First-principles data

rhombohedral AsI3 (arsenic triiodide) (R-3, #148) by OFR2 (remark: it relaxed far from the starting structure) → computed VBM–CBM gap 2.10 eV [observed: band gap 2.31 eV (90 K, indirect, optical absorption)]
tetragonal HgCdTe2(112) [zincblende (110)]/t-ZrO2(100) interface by r2SCAN+rVV10 with HSE06 band edges → hole barrier from HgCdTe2 into ZrO2 3.13 eV, electron barrier from ZrO2 into HgCdTe2 -2.13 eV
tetragonal Ni12NbGe3 (P4/mmm, #123) by r²SCAN → L* 83, CIE a* 3, colour coordinate b* 4, chroma in the CIE L*a*b* colour space 5
orthorhombic Nb3GaO9 (Pmc21, #26), electrons as charge carriers by r2SCAN + SOC → thermopower at 900 K for a doping level of 1e+18 cm⁻³ -752 μV K⁻¹, thermopower at 900 K for a doping level of 1e+19 cm⁻³ -554 μV K⁻¹, thermopower at 900 K for a doping level of 1e+20 cm⁻³ -356 μV K⁻¹, thermopower at 900 K for a doping level of 1e+21 cm⁻³ -161 μV K⁻¹
orthorhombic Zn6Au5Rh (Immm, #71) by r²SCAN → shortest Rh–Zn bond length 2.62 Å, shortest Au–Zn bond length 2.67 Å
tetragonal Al4Cu3Co (P4/mmm, #123), (110) facet, t_film = 6.2 Å by WC (remark: doubtful) → E_vac − E_F 4.55 eV
tetragonal Fe2GeS4 (iron germanium sulfide) (I-42m, #121) by GGA-PBEsol → lowest optical phonon frequency at Γ (imaginary shown as negative) 103.7 1/cm
orthorhombic PdGe(011)/InSe(0001) (P63/mmc) stack by r2SCAN+rVV10 → shortest film–substrate distance 2.78 Å, interface dipole 0.249 eV